compound, symmetry, case, method, remark, result
Hf2GaSi, P21/m, -, r2SCAN, -, reflectance at 450 nm 46 %; reflectance at 550 nm 47 %; reflectance at 633 nm 48 %; reflectance at 650 nm 48 %
BiO(NO3), Pcca, -, r2SCAN+rVV10, -, mdh* 9.5 mₑ; effective density of states for holes at T = 300 K 7.3e+20 cm⁻³; energy separation ΔE to the next valence band 0.00 eV
As2O2S, Pc, -, r2SCAN+rVV10, -, shear modulus 9 GPa; Young's modulus 21 GPa
NiRhTaO6, P42nm, -, r2SCAN+U shifted to the HSE06 gap, -, refractive index n (λ → ∞) 3.51; optical permittivity ε_opt 12.3; refractive index at 589 nm 2.64; Δn(λ → ∞) 0.252; 589 nm birefringence 0.593; direct absorption onset at α = 1 μm⁻¹ 1.16 eV
Ge7AsTe6, R-3, -, revTPSS, -, formation energy -0.05 eV per atom
amorphous Zr56Cu37Al7, -, -, r2SCAN, a learned potential made the glass, density 6.913 g/cm3; mean coordination number (MCN) 12.257; average distance between bonded atoms 2.967 angstrom; energy of formation -0.083 eV per atom
Ta2Zr2CN, P3m1, -, WC, -, formation energy -0.90 eV per atom
Pt5Cu2Ga, Pbam, -, BEEF-vdW, doubtful: it includes the strain energy of another functional's geometry, formation energy -0.26 eV per atom
Dy6Ni2Sn, Immm, -, r2SCAN, -, "abs. cross section per particle volume (small sphere in water, 400–700 nm) 18 μm²/μm³; abs. cross section per particle volume (small sphere in water, 700–1350 nm) 5.7 μm²/μm³"
Na6CdI8, Fm-3m, -, r2SCAN+rVV10 shifted to the HSE06 gap, -, refractive index n (λ → ∞) 1.90; optical permittivity ε_opt 3.61; refractive index at 589 nm 1.96; reciprocal dispersive power 21; direct absorption onset at α = 1 μm⁻¹ 3.59 eV; calculated onset energy in excess of the band gap Eg 0.09 eV
Hf4ZrS4Se6, Cm, "ultrathin sheet, 2L", LDA, -, surface ionization potential (IP) 5.94 eV
MnF4, P42/mnm, -, r2SCAN+U+rVV10, -, atomic volume 11.7 Å^3/atom
hexagonal Si3N4 (10-10)/orthorhombic GdScO3 (001) interface, -, -, r2SCAN+rVV10 with HSE06 band edges, 4f levels left out, valence band step from GdScO3 to Si3N4 1.68 eV; conduction band step from GdScO3 to Si3N4 1.18 eV
Ba2Pd6AuB, R-3m, -, r2SCAN, -, reflectance at 450 nm 52 %; reflectance at 550 nm 53 %; reflectance at 633 nm 54 %; reflectance at 650 nm 54 %
Ca5Ta4O15, P-3c1, T = 600 K, r2SCAN, -, median free path ℓ of the phonons that carry heat 11 nm; median speed of heat-carrying phonons 3.0 km s⁻¹; median relaxation time τ of the heat carriers 3.6 ps
BaAuIn4, Cmcm, -, r2SCAN, -, real part of the dielectric function at 633 nm -16; imaginary part of the dielectric constant at a wavelength of 633 nm 20